## cubic Ir6Sn2B [Fm-3m]
r²SCAN results
nearest-neighbour Ir–B distance: 2.07 Å
nearest-neighbour Ir–Sn distance: 2.86 Å

## monoclinic Sb3O2F5 [P2/c]
r2SCAN+rVV10 results
nearest-neighbour Sb–F distance: 1.95 Å
nearest-neighbour Sb–O distance: 1.97 Å

## tetragonal Fe3Pd12Ga [P4/mmm]
r²SCAN results
nearest-neighbour Fe–Pd distance: 2.70 Å
shortest Pd–Pd distance: 2.72 Å
nearest-neighbour Pd–Ga distance: 2.74 Å

## orthorhombic Sc4NSe3 [Cmmm]
r²SCAN results
nearest-neighbour Sc–N distance: 2.24 Å
nearest-neighbour Sc–Se distance: 2.65 Å